At the r2SCAN+U+rVV10 level, Sr4MgCrO4(CO3)2 (C2) shows a net spin moment of 0.0 μB/atom.
At the DFT-HSE06 level, RbGeIO6 (P312) shows a net spin moment of 0.0 μB/atom.
At the r2SCAN+D4 level, platinum(IV) sulfide (C2/m) shows a theoretical density of 7.55 g/cm^3, a decomposition energy ΔEd (compound minus competing phases) of 114 meV atom⁻¹ and a DOS at the Fermi level of 0.01 per eV per atom. When PtS2 (P-3m1) is measured, the density is 7.66 g/cm³ (298 K).
According to DFT-r2SCAN, Li2NiO3 (Immm) (remark: the magnetic order is undecided) has a largest site-resolved magnetic moment of 0.33 μ_B, a spontaneous magnetization of 0.00 T, an absolute spin polarisation at the Fermi level of 0.0 % and a magnetic energy difference ΔE = E_other − EFM (lowest-energy other order) of -1 meV per magnetic atom.
At the DFT-r2SCAN level, the point defect H_i in Lu3Pt (Pnma) shows a binding energy Eb of one inserted H atom of 0.92 eV, a ΔV on adding one H atom of 4.3 Å^3 and a change in total magnetic moment of the cell on adding one H atom of -0.31 μ_B.
According to vdW-DF-C09, PtNiGeSi (Pmc21) (+0.5% biaxial strain in the (001) plane) has a DOS within ~0.2 eV of EF of 0.260 states/eV per atom.
At the isotropic Eliashberg theory in PBEsol level, AcSiH (Cmcm) shows a Tc (isotropic Migdal–Eliashberg) of 0.0 K.
At the mBJ level, PbZnSSe (P3m1) shows a mh* (harmonic average over directions) of 0.605 m₀.
At the r2SCAN+D4 level, YBiO2Cl2 (P4/nmm) (remark: or more) shows a maximum eigenvalue of the hole effective-mass tensor of 50 m₀.
At the DFT-PBEsol level, rock-salt titanium monocarbide (Fm-3m) shows a formation energy of -0.9 eV/atom. When it is measured, the formation enthalpy is -185 kJ/mol (NaCl type, 298 K).
At the DFT-PBEsol level, AlB2N3 (I-4m2) ((100) in-plane biaxial strain of -0.5%) shows a c lattice constant of 11.86 angstrom, a theoretical density of 3.474 g/cm^3, an average distance from each atom to its closest neighbor of 1.640 angstrom, a distance from boron to the closest atom in its first coordination shell of 1.599 angstrom, a maximum distance from B to its first-shell neighbors of 1.616 angstrom and a perpendicular strain ε⊥ along the (100) normal of 0.166 %.
At the DFT-r2SCAN level, Hf6P2N (C2/m) shows a theoretical density of 12.45 g/cm^3, a decomposition energy ΔEd (compound minus competing phases) of 20 meV atom⁻¹, a cohesive energy per atom of 6.70 eV/atom and a DOS at the Fermi level of 0.43 per eV per atom.
According to r2SCAN+rVV10, CrSI (Pmmn) has a theoretical density of 4.56 g/cm^3, a decomposition energy ΔEd (compound minus competing phases) of 11 meV atom⁻¹ and a cohesive energy per atom of 3.62 eV/atom.
At the r2SCAN+U+rVV10 level, Tl2MoCl6 (I4/mmm) shows a theoretical density of 5.09 g/cm^3 and a decomposition energy ΔEd (compound minus competing phases) of -17 meV atom⁻¹.
According to DFT (LDA), cubic cadmium telluride ((001) in-plane biaxial strain of -1%) has a min. optical phonon freq. at Γ (imag. as negative) of 149.5 1/cm.
According to DFT-PBEsol, MgScGaSnN4 (Pm) ((100) in-plane biaxial strain of +1.2%) has a maximum distance from N to its first-shell neighbors of 2.126 angstrom and a perpendicular strain ε⊥ along the (100) normal of -1.243 %.
At the r2SCAN+rVV10 level, the point defect Hg_Al (next to 4 P) in ordered AlP0.75As0.25 (Amm2) (doped at 1 in 16, biaxially strained by -1.2% in the (001) plane) (remark: doubtful: it includes the strain energy of another functional's geometry) shows a substitutional energy of 2.7 eV.
At the DFT-r2SCAN level, ordered Cs0.5Na0.5AuTe (Ibam) shows an ion-clamped dielectric constant of 5.77, a lowest zone-centre optical mode frequency of 22 1/cm and a top of the phonon spectrum at Γ with the LO–TO correction applied of 207 1/cm.
According to DFT-r2SCAN, CsLuMnS3 (Cmcm) has a theoretical density of 4.71 g/cm^3 and a cohesive energy per atom of 4.65 eV/atom.
According to DFT-r2SCAN, rubidium hexafluorobismuthate (R-3) has a theoretical density of 5.06 g/cm^3, a decomposition energy ΔEd (compound minus competing phases) of -88 meV atom⁻¹ and a cohesive energy per atom of 3.41 eV/atom.
At the DFT-r2SCAN level, platinum(II) sulfate (P4_2/m) shows a mean atomic volume of 14 Å³ per atom.
According to DFT-PBE, reidite (zirconium orthosilicate) (I4_1/a) has a B0 of 221 GPa. In the lab, ZrSiO4 (zircon, I41/amd) shows a bulk modulus of 227 GPa.
At the PET-OMAD-S (machine-learned potential) level, Sc3PbS4 (Pm-3m) shows a B0 of 89 GPa.
At the SevenNet-0 (machine-learned potential) level, cesium auride (Pm-3m) (ε_biax = +2.4% in the (110) plane, all other strains zero) shows an E_strain of 3.541 meV atom⁻¹ and a mean biaxial stress (tension positive) of 0.526 GPa.
At the DFT-PBEsol level, NbFeCoSi (F-43m) shows a min. optical phonon freq. at Γ (imag. as negative) of 209.2 1/cm.
According to r2SCAN, SnS, doped with 10^19.6 cm⁻³ Na, grown at 550 °C with anion share 1 has a log₁₀ of the free-hole density nh in cm⁻³ of 20.18, a log10 of the compensating charge density in cm⁻³ of 14.1 and a solute supersaturation Δμ of -0.277 eV.
At the G0W0 with the Wannier-Mott model (from r2SCAN) level, CdSnSeBr2 (Cmcm) (remark: with the Wannier-Mott model standing in for that equation, estimated for the indirect exciton, with the direct one at 3.14 eV) shows a calculated optical band gap (G0W0-BSE) of 3.02 eV.
At the DFT-r2SCAN level, uranium monosilicide (Pnma) shows a formation energy of -0.4 eV/atom. As measured, it has a formation enthalpy of -80.3 kJ/mol (orthorhombic).
According to DFT-r2SCAN, Ca2Zr3O8 (P2_1) has a theoretical density of 4.72 g/cm^3, a decomposition energy ΔEd (compound minus competing phases) of 42 meV atom⁻¹ and a cohesive energy per atom of 6.97 eV/atom.
According to WC, MgB2 (P6/mmm) (on the lattice of YB2) has a DOS within ~0.2 eV of EF of 0.265 states/eV per atom and a mean magnitude of the group velocity on the Fermi surface of 7.819 10⁵ m/s.
According to r2SCAN+D4, C3H3S2I (Cmcm) has a mean atomic volume of 20 Å³ per atom.
According to PET-OMat-S (machine-learned potential), RuNiAl2 (P4/mmm) has a min. optical phonon freq. at Γ (imag. as negative) of 160.7 1/cm.